First-principles data

formula; symmetry; system; functional; result
Zn2Sr2O2TeS; P3m1; -; DFT-r2SCAN; "vib. entropy (50 K) 30.4 J/(mol K); vib. entropy (100 K) 90.4 J/(mol K); vib. entropy (200 K) 187.2 J/(mol K); vib. entropy (298 K) 256.0 J/(mol K); vib. entropy (600 K) 387.2 J/(mol K); vib. entropy (1000 K) 488.0 J/(mol K)"
thallium bismuth selenide TlBiSe2; R-3m; -; r2SCAN+rVV10; "Cv(50 K) 62.0 J/(mol K); Cv(100 K) 86.8 J/(mol K); Cv(200 K) 96.0 J/(mol K); Cv(298 K) 98.0 J/(mol K); Cv(600 K) 99.2 J/(mol K); Cv(1000 K) 99.6 J/(mol K)"
Mg3TeO6; R3; -; r2SCAN, harmonic, at constant volume; CV(298 K) from r2SCAN harmonic phonons 179 J/(mol K)
Mn-Cr-Al compound MnCr4Al; F-43m; using the WCr4Al cell parameters; PBEsol+DMFT; Sommerfeld constant 59.238 mJ/(mol K²)